First-principles data

monoclinic Ag$_2$GeS$_3$ (Cc); full matrix elements in PBEsol, on HSE06's bands; electron mobility μ$_e$ (full matrix elements): 250 cm2/V·s
monoclinic ordered In$_{0.5}$Ga$_{0.5}$AlO$_3$ (C2/c); full matrix elements in PBEsol, on HSE06's bands; electron mobility μ$_e$ (full matrix elements): 120 cm2/V·s